With r2SCAN+rVV10 with HSE06 band edges, we obtain for Cr on Si's site in orthorhombic SiSe2 (Ibam) (remark: further charges may be stable) a unpaired electrons (charge +1) of 1, a unpaired electrons (charge 0) of 2 and a unpaired electrons (charge -1) of 3.
With r2SCAN with HSE06 band edges, we obtain for a Ni_Zr center in K2NiF4-type ZrBa2O4 (remark: further charges may be stable) a unpaired electrons (charge 0) of 0.00, a unpaired electrons (charge -1) of 1 and a unpaired electrons (charge -2) of 2.
Calculations on a P_S center in Nb2S9 (No. 2) (site 2i at 0.01 0.58 0.79) with r2SCAN+rVV10 with HSE06 band edges yield a unpaired electrons (charge 0) of 1 and a unpaired electrons (charge -1) of 0.00.
With r2SCAN+rVV10 with HSE06 band edges, we obtain for a Ru_i center in α-germanium monotelluride a unpaired electrons (charge +1) of 1, a unpaired electrons (charge -1) of 1 and a unpaired electrons (charge -2) of 0.00.
Calculations on a Cl_O center in Au2Se3O10 (No. 36) (site 4a at 0 0.29 0.81) with r2SCAN+rVV10 with HSE06 band edges yield a unpaired electrons (charge +1) of 0.00, a unpaired electrons (charge 0) of 1 and a unpaired electrons (charge -1) of 0.00.
With r2SCAN with HSE06 band edges, we obtain for a Vac_O center in strontium pyrovanadate (No. 12) (site 2c at 0 0 0.5) (remark: further charges may be stable) a unpaired electrons (charge +2) of 0.00, a unpaired electrons (charge +1) of 1 and a unpaired electrons (charge 0) of 0.00.
With r2SCAN with HSE06 band edges, we obtain for a V_B center in Ba3Si2B6O16 (No. 2) (site 2i at 0.48 0.09 0.25) (remark: further charges may be stable) a unpaired electrons (charge +1) of 0.00, a unpaired electrons (charge 0) of 1, a unpaired electrons (charge -2) of 1 and a unpaired electrons (charge -3) of 0.00.
Calculations on Sn-site vanadium in tetragonal perovskite strontium stannate with r2SCAN with HSE06 band edges yield a unpaired electrons (charge +1) of 0.00, a unpaired electrons (charge 0) of 1 and a unpaired electrons (charge -1) of 2.
Calculations on a V_Ba center in barium calcium carbonate (No. 11) with r2SCAN with HSE06 band edges (remark: further charges may be stable) yield a unpaired electrons (charge -1) of 1 and a unpaired electrons (charge -2) of 0.00.
With r2SCAN+rVV10 with HSE06 band edges, we obtain for a V_Al center in ordered In0.5Al0.5Sb (No. 115) (remark: further charges may be stable) a unpaired electrons (charge +1) of 0.00, a unpaired electrons (charge -2) of 1 and a unpaired electrons (charge -3) of 0.00.
With r2SCAN with HSE06 band edges, we obtain for a B_i center in Tm3B5O12 (No. 53) (remark: further charges may be stable) a unpaired electrons (charge +3) of 0.00, a unpaired electrons (charge +2) of 1, a unpaired electrons (charge +1) of 0.00, a unpaired electrons (charge -1) of 0.00 and a unpaired electrons (charge -3) of 0.00.
With r2SCAN with HSE06 band edges, we obtain for Co on Cu's site in AgCuGa2O4 (P-6m2) a unpaired electrons (charge +1) of 3 and a unpaired electrons (charge 0) of 2.
Calculations on a N_O center in Ca2Ge7O16 (No. 117) (site 8i at 0.07 0.86 0.34) with r2SCAN with HSE06 band edges yield a unpaired electrons (charge +1) of 0.00, a unpaired electrons (charge 0) of 1 and a unpaired electrons (charge -1) of 0.00.
Calculations on a V_Zn center in BaZn2P2O8 (No. 14) (site 4e at 0.43 0.07 0.71) with r2SCAN with HSE06 band edges yield a unpaired electrons (charge +2) of 0.00, a unpaired electrons (charge -1) of 1 and a unpaired electrons (charge -2) of 0.00.
Calculations on interstitial Ti in Mg2Ti3O8 (P63mc) with r2SCAN with HSE06 band edges (remark: further charges may be stable) yield a unpaired electrons (charge +4) of 0.00, a unpaired electrons (charge +3) of 1 and a unpaired electrons (charge +2) of 0.00.
Calculations on a N_O center in GaSc3O6 (No. 148) (site 18f at 0.03 0.21 0.4) with r2SCAN with HSE06 band edges yield a unpaired electrons (charge +3) of 0.00, a unpaired electrons (charge +2) of 1, a unpaired electrons (charge +1) of 0.00, a unpaired electrons (charge 0) of 1 and a unpaired electrons (charge -1) of 0.00.
Calculations on Ni on Mg's site in AgMg2GaTe4 (I-42m) with r2SCAN+rVV10 with HSE06 band edges yield a unpaired electrons (charge +1) of 3, a unpaired electrons (charge 0) of 2 and a unpaired electrons (charge -1) of 1.
Calculations on interstitial Lu in Lu2WO6 (P212121) with r2SCAN with HSE06 band edges (remark: further charges may be stable) yield a unpaired electrons (charge +3) of 0.00, a unpaired electrons (charge +2) of 1 and a unpaired electrons (charge +1) of 2.
With r2SCAN with HSE06 band edges, we obtain for a F_O center in K3CO3F (No. 167) a unpaired electrons (charge +1) of 0.00, a unpaired electrons (charge 0) of 1 and a unpaired electrons (charge -1) of 0.00.
Calculations on Cl vacancy in ThCl4 (I41/amd) with r2SCAN+rVV10 with HSE06 band edges (remark: further charges may be stable) yield a unpaired electrons (charge +1) of 0.00 and a unpaired electrons (charge 0) of 1.
Calculations on O on N's site in BeGeN2 (I-42d) with r2SCAN with HSE06 band edges yield a unpaired electrons (charge +1) of 0.00, a unpaired electrons (charge 0) of 1 and a unpaired electrons (charge -1) of 0.00.
Calculations on a Cd_Sn center in SnCdAg2S4 (No. 7) with r2SCAN+rVV10 with HSE06 band edges yield a unpaired electrons (charge 0) of 0.00, a unpaired electrons (charge -1) of 1 and a unpaired electrons (charge -2) of 0.00.
Calculations on a Ca_La center in TaMgLaSrO6 (No. 7) with r2SCAN with HSE06 band edges yield a unpaired electrons (charge +1) of 0.00, a unpaired electrons (charge 0) of 1 and a unpaired electrons (charge -1) of 0.00.
Calculations on a V_Al center in Al2Si2O7 (No. 15) with r2SCAN with HSE06 band edges yield a unpaired electrons (charge -2) of 1 and a unpaired electrons (charge -3) of 0.00.